DFT results

tetragonal CoIr8 (I4/mmm) by DFT-r2SCAN → elastic constant C11 656 GPa, elastic constant C12 158 GPa, elastic constant C13 236 GPa, elastic constant C33 579 GPa, elastic constant C44 250 GPa, elastic constant C66 167 GPa